SrAg2F8 (space group I422, #97) / r²SCAN (remark: signs depend on the cell's orientation) / ions' part of the Pockels coefficient (r41): -0.85 pm/V
Li2VO2(PO4) (space group Pna21, #33) / r²SCAN (remark: signs depend on the cell's orientation) / ions' part of the Pockels coefficient (r42): 1.20 pm/V / ions' part of the Pockels coefficient (r23): 0.90 pm/V / ions' part of the Pockels coefficient (r13): -0.92 pm/V / ions' part of the Pockels coefficient (r51): -0.92 pm/V / ions' part of the Pockels coefficient (r33): 1.07 pm/V